{"formula": "mullite-type Mn2BiO5", "case": "temperature: 300, mass of: Bi, mass: 114.8", "xc": "Boltzmann equation in r2SCAN+U, with Bi's mass set to 114.8", "remark": "without scattering by spins", "κl,avg (300 K, BTE, r2SCAN+U, mass of one element modified) [W/mK]": 5.69, "phonon thermal conductivity κph in the best heat-conducting direction at 300 K with the mass of one atomic species altered (Boltzmann transport, r2SCAN with a Hubbard U correction) [W/mK]": 6.66, "r2SCAN+U BTE phonon thermal conductivity κph in the direction of poorest heat conduction at 300 K, with one element's atomic mass changed [W/mK]": 4.68, "r²SCAN+U Boltzmann-transport phonon thermal conductivity anisotropy factor (maximum/minimum) at 300 K with one element's atomic mass altered": 1.42, "average isotopically pure lattice thermal conductivity at 300 K (BTE, r2SCAN+U, atomic mass of one element modified) [W/mK]": 5.72, "lattice thermal conductivity along the a axis at 300 K from the Boltzmann transport equation using r²SCAN+U, with the mass of one element altered [W/mK]": 4.68}
{"formula": "PtY4PTe2", "sg": "P2/m", "xc": "r2SCAN+rVV10", "elastic constant C11 [GPa]": 113, "elastic constant C12 [GPa]": 43.9, "elastic constant C13 [GPa]": 54.3, "elastic constant C22 [GPa]": 128, "elastic constant C23 [GPa]": 52.3, "elastic constant C33 [GPa]": 110}
{"formula": "Pd2TiTe6", "sg": "C2/m", "xc": "r2SCAN+rVV10", "⟨q_Bader⟩(Pd) [e]": -0.14, "⟨q_Bader⟩(Ti) [e]": 1.51, "⟨q_Bader⟩(Te) [e]": -0.20}
{"formula": "WTi2C2Si", "sg": "P6_3mc", "xc": "r2SCAN meta-GGA", "V/N [Å3/atom]": 11.9}
{"formula": "AlCuMg2 (11-20)", "sg": "P6_3/mmc", "case": "10.9 Å film", "xc": "DFT (PBEsol)", "surface energy σ [J/m²]": 1.01}
{"formula": "MoW2TaN4", "sg": "P-6m2", "xc": "DFT (PBEsol)", "V/N [Å3/atom]": 10.1}
{"formula": "amorphous Al95Si5 oxynitride with 23% N", "xc": "r2SCAN+rVV10", "remark": "a learned potential made the glass", "mass per unit volume [g/cc]": 3.10}
{"formula": "IrRhNi2", "sg": "Cm", "xc": "r2SCAN meta-GGA", "formation energy per atom [eV per atom]": 0.03}
{"formula": "Ca2Ba", "sg": "P-3m1", "case": "start: r²SCAN", "xc": "G0W0@r2SCAN", "G0W0 electron lifetime at 2 eV [fs]": 2.5, "inelastic mean free path of electrons at 2 eV from one-shot GW [nm]": 0.9, "quasihole lifetime at 2 eV from one-shot GW [fs]": 1.3, "inelastic mean free path (IMFP) of 2 eV holes from G₀W₀ [nm]": 0.8, "inelastic mean free path of electrons at 5 eV from one-shot GW [nm]": 0.2}
{"formula": "Mg3Ru", "sg": "Pmmn", "xc": "r2SCAN meta-GGA", "ρλ product along the least favorable axis [×10⁻¹⁶ Ω m²]": 30.3}
{"formula": "C5H6N2O4", "sg": "C2/c", "xc": "r2SCAN+rVV10", "b-axis hole mass mh,b [m_0]": 6.8, "hole mass mh at 14 degrees from [10−1] [m_0]": 9.6, "hole mass mh at 6 degrees from [101] [m_0]": 13}
{"formula": "KCl(100) [Fm-3m]/SrBi2O4(100) [C2/m] heterojunction", "xc": "r2SCAN+rVV10 with HSE06 band edges", "hole barrier from the film into the substrate [eV]": -1.81, "electron barrier from the substrate into the film [eV]": 1.25}